When trigonal CrTiAs₂ (P3̄m1, trigonal) is calculated with DFT-r2SCAN, the largest atomic moment is 2.89 μB, the magnetisation is 0.00 T, the size of the spin polarisation at Fermi level is 0.0 % and the lead of parallel spins over the best other order is -36 meV per magnetic atom. We ran DFT-PBEsol on CrB-type CaSi (Cmcm, orthorhombic) and found that its electron-phonon coupling constant λ is 0.257 and its electrons' mean free path at 300 K is 8.559 nm.